Simulation summary

crystal & space group & theory & theoretical band gap [eV] \\
\hline
rhombohedral LiPtSc$_6$I$_{12}$ & R$\bar{3}$, no. 148 & HSE06 & 0.6 \\